Simulation summary

| Crystal | Symmetry | System | Theory | Remark | Result |
|---|---|---|---|---|---|
| LiBaCeBr6 | P-31c | - | r²SCAN+U shifted to the HSE06 gap | - | long-wavelength index of refraction 1.67; ε_∞ 2.79; n at 589 nm 1.69; birefringence Δn at long wavelengths 0.011; birefringence at 589 nm 0.012; ν_d 49 |
| AgTaTeO6 | Imma | - | hybrid DFT (HSE06) | - | computed band-gap energy 3.59 eV |
| SrGaAs | Pnma | - | r²SCAN+rVV10 | - | rms vibrational amplitude of As in the a direction at 298 K 0.091 angstrom; rms displacement of As along the b axis at 298 K 0.103 angstrom; root mean square atomic displacement (As, ∥ c, 298 K) 0.094 angstrom |
| HoTaO4 | C2/c | interstitial Ta | hybrid DFT (HSE06) | further charges may be stable; 4f levels left out | (+5/+3) level relative to the valence band maximum 3.03 eV; (+5/+3) level's depth below the conduction band minimum 2.69 eV; (+3/+1) level relative to the valence band maximum 3.65 eV; (+3/+1) level's depth below the conduction band minimum 2.07 eV; (+1/0) level relative to the valence band maximum 4.40 eV; donor ionization energy (+1/0) 1.32 eV |
| Ce3GaN | Pm-3m | - | MS-PBEl | - | max. atomic spin moment m_s 0.663 μ_B |
| YNi4Au8 | I4/mmm | - | DFT (r2SCAN) | - | zz component of the Y electric-field-gradient tensor in its principal axis system 3.32 ×10²¹ V/m²; quadrupole asymmetry parameter for yttrium 0.01; zz component of the Ni electric-field-gradient tensor in its principal axis system -2.94 ×10²¹ V/m²; quadrupole asymmetry parameter for nickel 0.06; magnitude of e²qQ/h at the Ni site 11.5 MHz; Ni NQR frequency ν_NQR (highest line) 5.77 MHz |
| C4H6CdClN3O3S | P-1 | - | r²SCAN+rVV10 | - | elastic tensor component C45 -1.8 GPa; elastic tensor component C46 3.3 GPa; elastic tensor component C56 -0.3 GPa |
| Bi24V2O41 | P222 | - | DFT (r2SCAN) | without LO-TO splitting | ω_max(Γ) 819 1/cm |
| Nb4Pt | Fmmm | - | hybrid DFT (HSE06) | - | lowest zone-center optical phonon frequency (negative if imaginary) 54.48 1/cm |
| CaMgSe2 | R-3m | - | DFT (r2SCAN) | - | elastic tensor component C11 106 GPa; elastic tensor component C12 34.6 GPa; elastic tensor component C13 34.0 GPa; elastic tensor component C33 109 GPa; elastic tensor component C44 39.1 GPa; elastic tensor component C14 0.6 GPa |
| HfFeGe | I4/mmm | (001) surface, 19.7 Å film | DFT (r2SCAN) | - | surface energy 1.77 J m⁻² |
| Ag5F8 | C2/m | - | DFT (r2SCAN) | - | worst-axis ρ_0λ 511 ×10⁻¹⁶ Ω m²; spin polarization of the current -100 % |
| Hf2ZnGe | P21/m | - | DFT (r2SCAN) | - | imaginary part of the dielectric constant due to interband transitions at 3 eV 12; imaginary part of the dielectric constant due to interband transitions at 5 eV 9.8 |
| Hf4VSn3 | I4/mcm | - | DFT (r2SCAN) | - | worst-axis ρ_0λ 62.2 ×10⁻¹⁶ Ω m² |
| Sc3Ga5O12 | Ia-3d | antisite Ga on the Sc sublattice (Ga_Sc) | r²SCAN with HSE06 band edges | - | zero-phonon line energy E_ZPL for capture of a hole by the defect with charge -2 4.35 eV; reorganisation energy λ for hole capture by a centre of charge -2 1.32 eV; average vibrational quantum for hole capture by a center of charge -2 47 meV; Huang–Rhys factor S (lower bound, hole capture, q = -2) 28.3; classical hole capture barrier from the configuration coordinate diagram (initial charge -2) 1.74 eV; E_em (radiative h⁺ capture, initial charge -2) 3.03 eV |
| H3BOF4 | P-1 | pressurized to 4.5 GPa | r²SCAN+D3(BJ) | - | lowest zone-center optical phonon frequency (negative if imaginary) 103.9 1/cm |
| Mn5Ge4O18 | P-421m | - | hybrid DFT (HSE06) | - | computed band-gap energy 1.89 eV |
| TaTiW4Mo2 | P-4m2 | - | PET-MAD-S 1.6 (machine-learned potential) | - | single-crystal elastic constant C44 91.97 GPa; Hill-averaged Poisson ratio 0.303; v_L (polycrystal) 4.673 km/s; transverse wave speed c_T in a polycrystalline solid 2.482 km/s; Debye temperature from elastic constants 326.8 K |
| a-Ge28S72 (at.%) | - | - | r²SCAN+rVV10 | a learned potential made the glass | ρ 2.521 g/cc; elastic modulus 11.386 GPa; mean number of nearest neighbours 2.560; average bond length 2.213 angstrom; formation energy E_f -0.233 eV per atom |
| (001) WSi surface | P4/nmm | - | DFT (r2SCAN) | - | surface energy 2.51 J m⁻² |
| Pd2AgAu | I4/mmm | - | DFT (r2SCAN) | - | intraband plasma frequency 5.71 eV; v_F,rms 6.78 ×10⁵ m/s; ρλ 11.4 ×10⁻¹⁶ Ω m²; smallest principal plasma frequency 5.59 eV; maximum Drude plasma frequency 5.95 eV; best-axis ρλ 11.0 ×10⁻¹⁶ Ω m² |
| cobalt distannide (CoSn2) | I4/mcm | - | DFT (r2SCAN) | - | % change in a per 1% change in cell volume 0.31; percentage lattice strain Δc/c at 1% volume dilatation 0.38 |
| OsGa3 | P42/mnm | C on Ga's site, site 4c at 0 0.5 0 | hybrid DFT (HSE06) | - | (+1/0) level relative to the valence band maximum 1.14 eV; donor ionization energy (+1/0) 0.01 eV |
| YB | Cmcm | - | DFT (r2SCAN) | - | ħω_ph at 50% of cumulative ρ(77 K) 16 meV |